Simulation summary

InSb₂S₄Cl (C2/m); GGA-PBEsol; unit-cell volume: 761.0 Å³; number of formula units Z: 4; volume per atom: 23.78 Å³
CsKCa2P2 (P4mm); LDA; unit cell volume: 184.5 Å³; number of formula units Z: 1
AlAm₃S₆ (Cmc2₁); r²SCAN; volume of the conventional unit cell: 966.0 Å³; number of formula units Z: 4; volume per atom: 24.15 Å³
NbWMo₄ (Cmm2); r²SCAN; unit cell volume (12 atoms): 192.4 Å³
Sr₂Mg₂Pt (C2/c); r²SCAN; unit-cell volume (Z = 4): 590.4 Å³
AgCuGa₄ (P4/mmm); LDA; unit cell volume: 101.4 Å³; number of atoms in the cell: 6
Cu5Pt3 (P-6m2); EAM (force field); cell volume: 103.0 Å³; number of formula units Z: 1
K₃GaCl₆ (Fm3̄m); WC; cell volume (Z = 4): 1145 Å³
BaGa (P1̄); GGA-PBEsol; volume of the conventional unit cell (8 atoms): 252.9 Å³
ordered Zn₀.₅Cd₀.₅Te (Cm); r²SCAN; unit cell volume: 507.9 Å³; number of atoms in the cell: 16
In₃Li₅O₄ (P2); SevenNet-l3i5 (machine-learned potential); unit cell volume (12 atoms): 200.3 Å³
ordered Ge₀.₂₅Sn₀.₇₅O₂ (C2/m); GGA-PBEsol; cell volume V (24 atoms): 274.8 Å³
ScPdCuSn (F4̄3m); r²SCAN; conventional cell volume: 270.2 Å³; number of formula units Z: 4
GeMn₂F₆ (P3̄1m); GGA-PBEsol; unit-cell volume (Z = 1): 122.3 Å³
Ni₂In₃ (P3̄m1); PET-OMAD-S (machine-learned potential); cell volume: 86.82 Å³; number of formula units Z: 1
K2ThSb2 (P-3m1); HSE06; volume of the unit cell: 190.9 Å³; number of formula units Z: 1; volume per atom: 38.18 Å³
Ca₄NiGa₃ (Pmm2); r²SCAN; unit cell volume: 201.2 Å³; number of formula units Z: 1
SrLa₂SnO₆ (R32); MACE-MPA-0 (machine-learned potential); volume of the conventional unit cell (hexagonal axes): 552.1 Å³; number of atoms in the cell: 30; volume per atom: 18.40 Å³
KRbAg₂O₄ (Amm2); optPBE-vdW; volume of the unit cell: 327.3 Å³; number of formula units Z: 2; volume per atom: 20.46 Å³
Mg5ZrAg4In2 (P4/mmm); r²SCAN; unit cell volume: 231.8 Å³; number of atoms in the cell: 12
Lu₇RhGe₄O₂₀ (P1); r²SCAN; volume of the unit cell: 418.2 Å³; number of atoms in the cell: 32
Sc3SbSe2 (C2/c); r²SCAN; volume of the unit cell (Z = 4): 529.4 Å³; volume per atom: 22.06 Å³
Y₃Ni₆Sn₅ (Immm); r²SCAN; volume of the unit cell (28 atoms): 509.6 Å³
Mg₃BeSe₄ (P4̄3m); r²SCAN+rVV10; conventional cell volume (8 atoms): 188.6 Å³
CuPbSeF (P4/nmm); GGA-PBEsol; cell volume (8 atoms): 142.7 Å³; volume per atom: 17.84 Å³
WCr₇ (P2/m); GGA-PBEsol; volume of the unit cell: 94.46 Å³; number of atoms in the cell: 8; volume per atom: 11.81 Å³
Pt₂Al (Pmma); r²SCAN; unit cell volume: 350.6 Å³; number of formula units Z: 8
L21 MnFe₂Ga (Fm3̄m); HSEsol (remark: not the ground state; doubtful); unit cell volume (16 atoms): 215.9 Å³
B1 lutetium monosulfide; GGA-PBEsol; unit-cell volume (8 atoms): 149.4 Å³; volume per atom: 18.68 Å³
MgLi₂SiSe₄ (I4̄2m); GGA-PBEsol; unit-cell volume (16 atoms): 372.4 Å³; volume per atom: 23.28 Å³
Sc₂InN₃ (P3̄m1); GGA-PBE; unit cell volume (6 atoms): 72.21 Å³; volume per atom: 12.03 Å³
NbMo2 (P-3m1); revPBE; unit cell volume: 49.72 Å³; number of atoms in the cell: 3